Compound	Space group	System	Functional	Seebeck coefficient at 900 K and a carrier concentration of 1e+18 cm⁻³ [μV/K]	Seebeck coefficient at 900 K and a carrier concentration of 1e+19 cm⁻³ [μV/K]	Seebeck coefficient at 900 K and a carrier concentration of 1e+20 cm⁻³ [μV/K]	Seebeck coefficient at 900 K and a carrier concentration of 1e+21 cm⁻³ [μV/K]
Mg(AsF6)2	P-1	electrons	HSE06+SOC	-620	-422	-230	-73